We ran r²SCAN on PtMg5 [P-62m, no. 189] and found that its optical absorption per unit volume of a small spherical particle in water between 400 and 700 nm is 13 μm²/μm³ and its optical absorption per unit volume of a small spherical particle in water between 700 and 1350 nm is 4.9 μm²/μm³.

When MnNiZn2 [I4/mmm] is calculated with r²SCAN, the B0 is 117 GPa.

When AlSr2O2N [Pnma, no. 62] is calculated with HSE, the net magnetic moment μ is 0.0 μB per atom.

When SnRhCoHf [F-43m, no. 216] is calculated with r²SCAN, the net magnetic moment μ is 0.5 μB per atom.

When La3NiPt3 [Imm2] is calculated with r²SCAN, the density of states at the Fermi level with spin-orbit coupling is 0.73 per eV per atom and the cohesion energy calculated with SO coupling is 5.51 eV per atom.

We ran r²SCAN with HSE06 band edges on a P interstitial defect (P(i)) in 4H-SiC [P63mc, no. 186] (at the allowed chemical potentials that minimize its formation energy) (remark: further charges may be stable) and found that its formation energy for EF in the middle of the band gap is 8.64 eV.

When Ga3Pt5 [Pbam, no. 55] is calculated with r²SCAN, the (ρλ)_max (worst transport axis) is 24.6 ×10⁻¹⁶ Ω m².

When SnAlAu [C2/m, no. 12] is calculated with r²SCAN, the PDOS(EF) of gold 5d orbitals per eV per atom of Au is 0.051, the PDOS(EF) of aluminum 3p orbitals per eV per atom of Al is 0.22, the PDOS(EF) of tin 5s orbitals per eV per atom of Sn is 0.056 and the PDOS(EF) of tin 5p orbitals per eV per atom of Sn is 0.40.

When KLiZnO2 [C2/m] is calculated with GAM (remark: doubtful: it includes the strain energy of another functional's geometry), the formation energy per atom is -1.3 eV per atom.

When TiRuRhSb [I-4m2] is calculated with r²SCAN, the Ti 3d orbital occupancy per atom is 2.8, the occupied Ti 3d band center relative to the Fermi level is -2.76 eV, the Ru 4d orbital occupancy per atom is 7.6, the occupied Ru 4d band center relative to the Fermi level is -2.74 eV, the Rh 4d orbital occupancy per atom is 8.4 and the occupied Rh 4d band center relative to the Fermi level is -3.29 eV.

When MgYLa [I4mm, no. 107] is calculated with r²SCAN, the average partial charge on lanthanum by Bader partitioning is 0.34 e, the average partial charge on yttrium by Bader partitioning is 0.50 e and the average partial charge on magnesium by Bader partitioning is -0.75 e.

When CaCdUF8 [I-4m2] is calculated with r²SCAN+U, the Vzz(F) is -3.77 ×10²¹ V/m² and the asymmetry parameter of the electric field gradient at F is 0.95.